Simulation summary

Q: What does r²SCAN give for the (10-1) face of Na6Be8O11 [No. 2]?
A: The surface energy is 0.63 J/m².

Q: What does r²SCAN+SOC give for the (101) surface of TiTa4Mo5 [P4/mmm] (9.4 Å film) (remark: doubtful: it includes the strain energy of another functional's geometry)?
A: The surface energy is 3.15 J/m².

Q: What does r²SCAN+rVV10 give for the (001) face of RbHoP2O7 [No. 14]?
A: The surface energy is 0.60 J/m².

Q: What does HSE06 give for the (001) face of BaIr2 [No. 212] (t_film = 5.0 Å) (remark: doubtful: it includes the strain energy of another functional's geometry)?
A: The surface energy is 1.32 J/m².

Task: estimate the r²SCAN+rVV10 result for the (01-11) face of RePt2 [No. 164].
Answer: surface energy 2.38 J/m²

Task: estimate the r²SCAN+rVV10 result for the (201) surface of Y2O2(O2) [C2/m].
Answer: surface energy 1.26 J/m²

Q: What does r²SCAN give for the (11-20) face of SrAuAs [No. 187] (t_film = 6.6 Å)?
A: The surface energy is 0.81 J/m².

Q: What does r²SCAN+rVV10 give for the (010) face of Ba2SrSb2 [No. 14]?
A: The surface energy is 0.61 J/m².